First-principles data

## orthorhombic La<sub>4</sub>As<sub>3</sub>F (Cmmm, #65)
r2SCAN+rVV10 results
worst-axis resistivity scaling figure of merit ρ<sub>0</sub> × λ: 28.0 ×10⁻¹⁶ Ω m²

## YCo (R-3m)
r2SCAN+rVV10 results
worst-axis resistivity scaling figure of merit ρ<sub>0</sub> × λ: 114 ×10⁻¹⁶ Ω m²

## tetragonal ytterbium silver silicide YbAg<sub>2</sub>Si<sub>2</sub> (I4/mmm, #139)
r2SCAN meta-GGA results
worst-axis resistivity scaling figure of merit ρ<sub>0</sub> × λ: 17.1 ×10⁻¹⁶ Ω m²

## Ti4Ta3Nb4 (C2/m)
r2SCAN meta-GGA results
worst-axis resistivity scaling figure of merit ρ<sub>0</sub> × λ: 13.9 ×10⁻¹⁶ Ω m²

## AuBiAs2 (C2/m)
r2SCAN meta-GGA results
worst-axis resistivity scaling figure of merit ρ<sub>0</sub> × λ: 19.1 ×10⁻¹⁶ Ω m²

## rhombohedral nickel tin arsenide Ni<sub>3</sub>Sn<sub>2</sub>As<sub>2</sub> (R-3m, #166)
r2SCAN meta-GGA results
worst-axis resistivity scaling figure of merit ρ<sub>0</sub> × λ: 13.6 ×10⁻¹⁶ Ω m²

## orthorhombic intermetallic LaCoAl<sub>4</sub> (Cmcm, #63)
r2SCAN meta-GGA results
worst-axis resistivity scaling figure of merit ρ<sub>0</sub> × λ: 45.0 ×10⁻¹⁶ Ω m²

## tetragonal intermetallic Sr<sub>2</sub>Au<sub>4</sub>In<sub>2</sub>Ga (I4/mmm, #139)
r2SCAN meta-GGA results
worst-axis resistivity scaling figure of merit ρ<sub>0</sub> × λ: 15.7 ×10⁻¹⁶ Ω m²

## tetragonal intermetallic La<sub>2</sub>PdIn (P4/mmm, #123)
r2SCAN meta-GGA results
worst-axis resistivity scaling figure of merit ρ<sub>0</sub> × λ: 23.2 ×10⁻¹⁶ Ω m²

## tetragonal Cs<sub>2</sub>Lu<sub>2</sub>Sb<sub>2</sub>S (I4/mmm, #139)
r2SCAN+rVV10 results
worst-axis resistivity scaling figure of merit ρ<sub>0</sub> × λ: 238 ×10⁻¹⁶ Ω m²

## tetragonal intermetallic Zr<sub>2</sub>Sn (P4/nmm, #129)
r2SCAN meta-GGA results
worst-axis resistivity scaling figure of merit ρ<sub>0</sub> × λ: 36.1 ×10⁻¹⁶ Ω m²

## orthorhombic intermetallic Y<sub>4</sub>PdSn<sub>8</sub> (Pmm2, #25)
r2SCAN meta-GGA results
worst-axis resistivity scaling figure of merit ρ<sub>0</sub> × λ: 57.2 ×10⁻¹⁶ Ω m²

## Hf3Zr3MnBi2 (P-62m)
r2SCAN meta-GGA results
worst-axis resistivity scaling figure of merit ρ<sub>0</sub> × λ: 149 ×10⁻¹⁶ Ω m²

## Ba2SrYS4 (P2/m)
r2SCAN+rVV10 results
worst-axis resistivity scaling figure of merit ρ<sub>0</sub> × λ: 35.4 ×10⁻¹⁶ Ω m²

## tetragonal titanium gallium antimonide Ti<sub>10</sub>GaSb<sub>5</sub> (I422, #97)
r2SCAN meta-GGA results
worst-axis resistivity scaling figure of merit ρ<sub>0</sub> × λ: 31.2 ×10⁻¹⁶ Ω m²
transport spin polarization P<sub>t</sub>: 4 %

## tetragonal intermetallic HfIrPd<sub>2</sub> (P4/mmm, #123)
r2SCAN meta-GGA results
worst-axis resistivity scaling figure of merit ρ<sub>0</sub> × λ: 14.6 ×10⁻¹⁶ Ω m²

## hexagonal intermetallic Y<sub>5</sub>Ni<sub>3</sub> (P6<sub>3</sub>/mcm, #193)
r2SCAN meta-GGA results
worst-axis resistivity scaling figure of merit ρ<sub>0</sub> × λ: 26.9 ×10⁻¹⁶ Ω m²

## rhombohedral intermetallic La<sub>4</sub>Zn<sub>3</sub>Sn (R-3m, #166)
r2SCAN meta-GGA results
worst-axis resistivity scaling figure of merit ρ<sub>0</sub> × λ: 25.9 ×10⁻¹⁶ Ω m²

## hexagonal intermetallic Sc<sub>6</sub>FeIn<sub>2</sub> (P-62m, #189)
r2SCAN meta-GGA results
worst-axis resistivity scaling figure of merit ρ<sub>0</sub> × λ: 69.6 ×10⁻¹⁶ Ω m²
transport spin polarization P<sub>t</sub>: -6 %

## V3Mo2Rh (P4/mmm)
r2SCAN meta-GGA results
worst-axis resistivity scaling figure of merit ρ<sub>0</sub> × λ: 17.0 ×10⁻¹⁶ Ω m²

## rhombohedral intermetallic CaNi<sub>2</sub>Ga (R-3m, #166)
r2SCAN meta-GGA results
worst-axis resistivity scaling figure of merit ρ<sub>0</sub> × λ: 34.4 ×10⁻¹⁶ Ω m²

## MgZr4Zn3 (P4/mmm)
r2SCAN meta-GGA results
worst-axis resistivity scaling figure of merit ρ<sub>0</sub> × λ: 44.8 ×10⁻¹⁶ Ω m²

## orthorhombic Ti<sub>3</sub>PdPt<sub>2</sub>Zn<sub>2</sub>Al (Amm2, #38)
r2SCAN meta-GGA results
worst-axis resistivity scaling figure of merit ρ<sub>0</sub> × λ: 52.2 ×10⁻¹⁶ Ω m²
transport spin polarization P<sub>t</sub>: 10 %

## rhombohedral lanthanum iron boride La<sub>5</sub>Fe<sub>2</sub>B<sub>6</sub> (R-3m, #166)
r2SCAN meta-GGA results
worst-axis resistivity scaling figure of merit ρ<sub>0</sub> × λ: 52.6 ×10⁻¹⁶ Ω m²